Simulation summary

Calculations on ZnMgO2 (#141) with PBE yield a holes' distance to the next band at their edge of 0.02 eV.